crystal	space group	system	theory	result	expt.
barium tetratitanate	Pmmn, No. 59	calculated at 300 K	r2SCAN	lattice thermal conductivity 2.4 W/(m K); isotopically pure lattice thermal conductivity 2.4 W/(m K); lattice thermal conductivity in 100 nm grains 2.2 W/(m K); lattice thermal diffusivity 0.95 mm²/s; isochoric heat capacity 2.52 MJ/(m³ K); heat capacity weighted anharmonic linewidth percent of frequency 4.0	thermal conductivity 2 W/(m K) (ceramic, 298 K)
CaZnNiF6	P4_2nm, No. 102	calculated at 300 K	r2SCAN+U	lattice thermal conductivity (a) 3.7 W/(m K); lattice thermal conductivity (b) 3.7 W/(m K); lattice thermal conductivity (c) 4.7 W/(m K)	-
K4BeP2	R-3m, No. 166	calculated at 300 K	r2SCAN+rVV10	lattice thermal conductivity (a) 1.8 W/(m K); lattice thermal conductivity (b) 1.8 W/(m K); lattice thermal conductivity (c) 1.5 W/(m K)	-
VB2O4	C2/c, No. 15	calculated at 300 K	r2SCAN+U	lattice thermal conductivity (a) 38 W/(m K); lattice thermal conductivity (b) 40 W/(m K); lattice thermal conductivity (c) 51 W/(m K)	-
Cu6GeMoS8	P6_3mc, No. 186	calculated at 300 K	r2SCAN	lattice thermal conductivity (a) 6.5 W/(m K); lattice thermal conductivity (b) 6.5 W/(m K); lattice thermal conductivity (c) 5.6 W/(m K)	-
CuAu-ordered Ga2AsP	-	calculated at 600 K	r2SCAN	lattice thermal conductivity (a) 21 W/(m K); lattice thermal conductivity (b) 21 W/(m K); lattice thermal conductivity (c) 18 W/(m K)	-
SrMgO2	Pnma, No. 62	calculated at 300 K	r2SCAN	lattice thermal conductivity 6.9 W/(m K); isotopically pure lattice thermal conductivity 7.0 W/(m K); lattice thermal conductivity in 100 nm grains 5.3 W/(m K); lattice thermal diffusivity 2.8 mm²/s; isochoric heat capacity 2.43 MJ/(m³ K); heat capacity weighted anharmonic linewidth percent of frequency 1.8	-
Tm2O2S	P-3m1	at 600 K	r2SCAN	lattice thermal conductivity 7.3 W/(m K); isotopically pure lattice thermal conductivity 7.3 W/(m K); lattice thermal conductivity in 100 nm grains 5.0 W/(m K); lattice thermal diffusivity 2.9 mm²/s; isochoric heat capacity 2.55 MJ/(m³ K); heat capacity weighted anharmonic linewidth percent of frequency 2.5	-